First-principles data

| crystal | system | theory | remark | result |
|---|---|---|---|---|
| γ-nickel orthosilicate | Sc atom occupying a Ni lattice site, 1 in 16 | r2SCAN+rVV10 | - | substitutional energy -4.40 eV |
| a-Si0.8Ta0.2O2.1/GaSb stack | - | r2SCAN | a learned potential made the glass; this method failed its lab check | density of the dielectric 3.264 g/cm³; insulator's high-frequency relative permittivity ε∞ 2.460 |